First-principles data

Compound, Space group, Theory, Result
orthorhombic Co5Hg, Cmmm, MACE-MPA-0 (machine-learned potential), volume of the conventional unit cell (Z = 2) 151.6 Å³
Ge3O4, Pbam, PET-MAD-S 1.6 (machine-learned potential), volume of the conventional unit cell (14 atoms) 183.8 Å³; volume per atom 13.13 Å³